DFT results

formula & space group & method & DOS at the Fermi level (SOC included) [per eV per atom] \\
\hline
Ga3Au6Sr2 & R-3c, rhombohedral & r²SCAN & 0.29 \\